Computed values

* rhombohedral Mg6TeSeO12 (R-3, #148): DFT (PBEsol) static permittivity 9
* RbCdVSe4 (I-4): r2SCAN+rVV10 static permittivity 12
* orthorhombic UMgB2O7 (Pbcm, #57): r2SCAN meta-GGA static permittivity 7
* orthorhombic SnPb2F6 (Aem2, #39): r2SCAN+rVV10 static permittivity 30
* wurtzite SiC, wurtzite-type initial configuration: DFT (PBE) static permittivity 11; vs measured: SiC (6H, P63mc): static permittivity 9.66
* antifluorite Na2S: DFT (PBEsol) static permittivity 7; vs measured: static permittivity 5
* layered perovskite Ta2LaRbO7: r2SCAN meta-GGA static permittivity 39
* Mg3Y2As4 (P-43m), -0.75% biaxial strain in the (001) plane: DFT (PBE) static permittivity 12
* monoclinic Ti3Nd2O9 (C2/m, #12): r2SCAN meta-GGA static permittivity 104
* monoclinic ordered KCl0.5Br0.5 (C2/m, #12), +4.5% [100]/[010] shear strain: DFT (PBEsol) static permittivity 6
* orthorhombic OsSeS (Pmn2_1, #31): r2SCAN meta-GGA static permittivity 23
* monoclinic ZrNI (C2/c, #15): r2SCAN+D4 static permittivity 15
* orthorhombic TiHfSrBaO6 (Pmm2, #25): DFT-LDA static permittivity 58
* α-BeSO4, -3% [110] uniaxial strain, lateral dimensions fixed: DFT (PBEsol) static permittivity 4
* hexagonal Be3SrO4 (P-62c, #190): r2SCAN meta-GGA static permittivity 8
* tetragonal Li4K4Te3S (I4mm, #107): DFT (PBEsol) static permittivity 10
* orthorhombic CaSrAsI (Pmm2, #25): DFT (PBEsol) (remark: doubtful) static permittivity 9
* orthorhombic AuKSe (Cmcm, #63): r2SCAN+rVV10 static permittivity 8
* PbSi4C5 (I-4): DFT (PBEsol) static permittivity 13
* rhombohedral TiCaO3 (R-3, #148): DFT (PBEsol) static permittivity 19; vs measured: TiCaO3 (Pnma): static permittivity 162 (ceramic, 293 K, at 1 MHz)
* cubic LaCaNa3Se4 (P-43m, #215): DFT (PBEsol) (remark: doubtful) static permittivity 8
* trigonal AcLaCs2O4 (P-3m1, #164): r2SCAN meta-GGA static permittivity 20
* InGaS2 (Cm): r2SCAN+rVV10 static permittivity 29
* Ba2InNbO6 (Fm-3m): r2SCAN meta-GGA static permittivity 29; vs measured: Ba(In0.5Nb0.5)O3 (alloy): static permittivity 39 (ceramic, microwave frequency)